[r2SCAN+rVV10 with HSE06 band edges] tetragonal YPO₄(110)/cubic BaSnO₃(100) stack: valence band offset ΔEv (positive if lower in BaSnO₃) = -1.13 eV, conduction band offset ΔEc (positive if lower in BaSnO₃) = 4.16 eV
[r2SCAN+rVV10 with HSE06 band edges] B3 BeTe(110)/tetragonal ZnGeAs₂(110) stack (remark: not checked against measurements): valence band offset ΔEv (positive if lower in ZnGeAs₂) = -0.41 eV, conduction band offset ΔEc (positive if lower in ZnGeAs₂) = 0.96 eV
[r2SCAN+rVV10] chalcopyrite AgGaTe₂(110)/cubic InAs(110) stack (remark: not checked against measurements): valence band offset ΔEv (positive if lower in InAs) = 0.18 eV, conduction band offset ΔEc (positive if lower in InAs) = 0.77 eV
[r2SCAN+rVV10 with HSE06 band edges] Immm Li2PdO2(001) on Fd-3m Si(100): valence band offset ΔEv (positive if lower in Si) = -1.75 eV, conduction band offset ΔEc (positive if lower in Si) = 0.382 eV
[r2SCAN+rVV10 with HSE06 band edges] trigonal SnS₂(0001)/cubic AlSb(110) stack: valence band offset ΔEv (positive if lower in AlSb) = -1.56 eV, conduction band offset ΔEc (positive if lower in AlSb) = -0.836 eV
[r2SCAN+rVV10 with HSE06 band edges] InSe(0001) (P6₃/mmc)/hexagonal LaBr₃(101̄0) stack: valence band offset ΔEv (positive if lower in LaBr₃) = 1.99 eV, conduction band offset ΔEc (positive if lower in LaBr₃) = -1.29 eV
[r2SCAN+rVV10 with HSE06 band edges] orthorhombic CaCl₂(010)/β-SiB₃(010) stack: valence band offset ΔEv (positive if lower in SiB₃) = -3.11 eV, conduction band offset ΔEc (positive if lower in SiB₃) = 1.75 eV
[r2SCAN+rVV10 with HSE06 band edges] rhombohedral SnSb₂Te₄(0001)/rhombohedral B(101̄1) stack: valence band offset ΔEv (positive if lower in B) = -0.109 eV, conduction band offset ΔEc (positive if lower in B) = -1.94 eV
[r2SCAN+rVV10 with HSE06 band edges] cubic InAs(110)/cubic SrO(100) stack: valence band offset ΔEv (positive if lower in SrO) = 1.34 eV, conduction band offset ΔEc (positive if lower in SrO) = -3.14 eV
[r2SCAN+rVV10 with HSE06 band edges] P-4m2 Ga2AsP(100) [zincblende (110)] on Amm2 BaTiO3(100), fit 4: valence band offset ΔEv (positive if lower in BaTiO₃) = 3.16 eV, conduction band offset ΔEc (positive if lower in BaTiO₃) = 1.40 eV
[r2SCAN+rVV10 with HSE06 band edges] half-Heusler TaRuSb(110)/cubic AlP(110) stack: valence band offset ΔEv (positive if lower in AlP) = 0.749 eV, conduction band offset ΔEc (positive if lower in AlP) = -0.269 eV
[r2SCAN+rVV10 with HSE06 band edges] cubic AlAs(110)/cubic PbTe(110) stack: valence band offset ΔEv (positive if lower in PbTe) = -0.314 eV, conduction band offset ΔEc (positive if lower in PbTe) = 1.28 eV
[r2SCAN+rVV10 with dielectric-dependent hybrid r2SCAN band edges] tetragonal AgAlS₂(103)/tetragonal CuAlSe₂(103) stack, fit 2 (remark: not checked against measurements): valence band offset ΔEv (positive if lower in CuAlSe₂) = -1.29 eV, conduction band offset ΔEc (positive if lower in CuAlSe₂) = -0.05 eV
[r2SCAN+rVV10 with HSE06 band edges] tetragonal InGaAs₂(001) [zincblende (100)]/cubic GaAs(100) stack, fit 2: valence band offset ΔEv (positive if lower in GaAs) = 0.0812 eV, conduction band offset ΔEc (positive if lower in GaAs) = -0.666 eV
[r2SCAN+rVV10 with HSE06 band edges] orthorhombic GeSe(100)/olivine-type BeAl₂O₄(100) stack: valence band offset ΔEv (positive if lower in BeAl₂O₄) = 2.84 eV, conduction band offset ΔEc (positive if lower in BeAl₂O₄) = -4.23 eV
[r2SCAN+rVV10 with HSE06 band edges] cubic C(110)/rhombohedral RbIO₃(112̄0) stack: valence band offset ΔEv (positive if lower in RbIO₃) = -0.131 eV, conduction band offset ΔEc (positive if lower in RbIO₃) = 1.59 eV
[r2SCAN+rVV10 with HSE06 band edges] monoclinic ZrSe₃(001)/cubic BAs(110) stack: valence band offset ΔEv (positive if lower in BAs) = -0.44 eV, conduction band offset ΔEc (positive if lower in BAs) = -1.25 eV
[r2SCAN+rVV10 with HSE06 band edges] SiC(110) (F4̄3m)/cubic GaN(110) stack: valence band offset ΔEv (positive if lower in GaN) = 0.63 eV, conduction band offset ΔEc (positive if lower in GaN) = -0.15 eV [lab value: the interface of SiC with GaN: valence band offset 1.02 eV (in size, on 6H-SiC, type-II), conduction band offset 0.62 eV (in size, on 6H-SiC, type-II)]
[r2SCAN+rVV10 with HSE06 band edges] Pca21 HfO2(210) on C2/c Ta2O5(100): valence band offset ΔEv (positive if lower in Ta₂O₅) = 0.72 eV, conduction band offset ΔEc (positive if lower in Ta₂O₅) = 2.08 eV
[r2SCAN+rVV10 with HSE06 band edges] tetragonal CuGaS₂(101)/orthorhombic Ag₂GeS₃(100) stack: valence band offset ΔEv (positive if lower in Ag₂GeS₃) = 0.321 eV, conduction band offset ΔEc (positive if lower in Ag₂GeS₃) = 0.884 eV
[r2SCAN+rVV10 with HSE06 band edges] rhombohedral GeTe(112̄0)/cubic MgS(100) stack: valence band offset ΔEv (positive if lower in MgS) = 1.37 eV, conduction band offset ΔEc (positive if lower in MgS) = -1.76 eV
[r2SCAN+rVV10 with HSE06 band edges] orthorhombic BiInO₃(010)/rhombohedral double perovskite Ba₂BiSbO₆(101̄4) stack, fit 2: valence band offset ΔEv (positive if lower in Ba₂BiSbO₆) = -0.677 eV, conduction band offset ΔEc (positive if lower in Ba₂BiSbO₆) = 0.460 eV
[r2SCAN+rVV10 with HSE06 band edges] tetragonal AgInSe₂(101)/tetragonal Ba₂ZnN₂(110) stack: valence band offset ΔEv (positive if lower in Ba₂ZnN₂) = -0.0529 eV, conduction band offset ΔEc (positive if lower in Ba₂ZnN₂) = -0.354 eV
[r2SCAN+rVV10 with HSE06 band edges] orthorhombic Bi₂S₃(100)/stannite-type Cu₂CdSnTe₄(101) stack: valence band offset ΔEv (positive if lower in Cu₂CdSnTe₄) = -1.71 eV, conduction band offset ΔEc (positive if lower in Cu₂CdSnTe₄) = -0.601 eV